Calculated properties

Compound  Space group  System  Functional  Calculated minimum direct band gap [eV]  measured
SnO  Pmn21  +1% biaxial strain in the (001) plane  DD-r2SCANH  3.350  unstrained SnO (P4/nmm): smallest direct gap = 2.27 eV
SbSe2  C2/m, #12  under biaxial strain of +3% in the (001) plane, other dimensions fixed  PBEsol+D3(BJ)  0.800  -
Rb2ThAu2Te4  C2/m, #12  in the unit cell of K2ThAu2Te4  HSE06 hybrid DFT  1.211  -
BaSrAuAs  F-43m, #216  in the unit cell of BaSrAuSb  DFT (PBEsol)  0.812  -
PbGe2Si5  Pmm2, #25  ε_[001] = +1.2%, uniaxial  HSE06 hybrid DFT  0.771  -
KCuSe  P63/mmc, #194  -  HSE12  1.695  -
C2H3AgClN  P21/m, #11  under 1.5 GPa  DSH  6.056  -
SnGe2Si3N8  R-3m  -  HSE06 hybrid DFT  3.445  -
TiPtSi  F-43m, #216  +3% (110) biaxial strain  WC  1.272  -
GeSc4Se7  P-3m1, #164  ε_[11-20] = +1.5%, uniaxial  M08-HX  4.003  -
Sc3IrO6  R-3, #148  +1% (0001) biaxial strain  HSE06 hybrid DFT  3.844  -
SBN50  P2/m, #10  -  DFT (PBEsol)  3.066  Ba0.5Sr0.5Nb2O6 (alloy, P4bm): smallest direct gap = 4.4 eV (photoelectrolysis quantum efficiency)